With PET-OMat-S (machine-learned potential), we obtain for CoPt3 (space group C2/m) a unit-cell volume (8 atoms) of 117.2 Å³.
With r2SCAN+D3(BJ), we obtain for Sr3AsCl3 (space group Pm-3m) a conventional cell volume (Z = 1) of 222.3 Å³ and a volume per atom of 31.76 Å³.
With r2SCAN+rVV10, we obtain for KOH·2H2O (space group Pmc21) a cell volume (Z = 2) of 167.6 Å³ and a volume per atom of 9.310 Å³.
With DFT (PBEsol), we obtain for MnFe₃Te₄ (space group P4̄2m, no. 111) a unit cell volume of 181.5 Å³ and a number of atoms in the cell of 8.